DFT results

* MgTlF3 (Pm-3m): HSE calculated electronic band gap 5.26 eV
* NbTaK2O6 (Imm2): HSE06+BSE ground-state direct-exciton binding energy 0.408 eV, n(589 nm) with excitonic effects 2.355 [experiment: KTa0.5Nb0.5O3 (alloy): refractive index = 2.275 (film, at 488 nm)]
* NiSb2Se4 (C2/m): HSE calculated electronic band gap 1.26 eV
* Li4TaNb3O12 (R3), W on Ta's site: DD-RSH-CAM emission bandwidth at room temperature for hole capture by a center of charge 0 0.79 eV
* MnSn2SbTe5 (Cmc21): r2SCAN+rVV10 magnitude of the Sb quadrupole coupling constant 182 MHz, highest NQR transition frequency for Sb 54.7 MHz
* MgIn2Se4 (R-3m): HSE high-frequency dielectric constant 6.14, real part of the refractive index 2.48, refractive index anisotropy (Δn) 0.026, normal-incidence reflectivity from ε∞ 0.181, optical polarizability 28.6 Å³ per formula unit
* Al4CuNb5 (P4/mmm), +1.6% biaxial strain in the (110) plane: optPBE-vdW calculated electronic band gap 0.00 eV
* GeSi3 (Pmmn): MN12-SX calculated electronic band gap 0.99 eV
* NiSe2O6 (P2_1/c): r2SCAN+U Fröhlich coupling constant α for holes 1.50, hole polaron binding energy 105 meV, polaron-renormalised hole mass 3.6 m_e, average ħω_LO 68 meV
* Ho2O2CN2 (P-3m1), electrons: HSE (S²σ/τ)_max at T = 900 K subject to abs(S) ≥ 100 μV/K 21 ×10¹⁰ W/(m K² s)
* AgScGe2 (P4/mmm): r²SCAN reflectance at 450 nm 62 %, reflectance at 550 nm 62 %, reflectance at 633 nm 63 %, reflectance at 650 nm 63 %
* In2Mg2ScBa (P-3m1): GGA-PBEsol c33 61.07 GPa, c44 23.70 GPa, isotropically averaged Drude plasma energy 3.349 eV, free-carrier plasma energy in the ab plane 3.757 eV, c-axis unscreened plasma energy 2.328 eV, product of resistivity and electron mean free path, averaged over directions 18.84 10⁻¹⁶ Ω m²